First-principles data

We ran r2SCAN+rVV10 on CsMnThS3 (Cmcm) and found that its current spin polarisation P is -100 %.

We ran r2SCAN+rVV10 on EuAu<sub>3</sub>(CN)<sub>6</sub>·3H<sub>2</sub>O (P6<sub>3</sub>/mcm) and found that its current spin polarisation P is -26 %.

We ran r²SCAN on Ce<sub>3</sub>Na<sub>4</sub>PbS<sub>8</sub> (R-3m) and found that its current spin polarisation P is 99 %.

We ran r2SCAN+rVV10 on Nb3WTe7Se (R3m) and found that its current spin polarisation P is -20 %.

When Ce<sub>3</sub>Cs<sub>3</sub>MnS<sub>8</sub> (R-3m) is calculated with r2SCAN+rVV10, the current spin polarisation P is 100 %.

We ran r2SCAN+U on Ce<sub>2</sub>O<sub>6</sub>Rb<sub>3</sub>Sr (C2/m) and found that its current spin polarisation P is 100 %.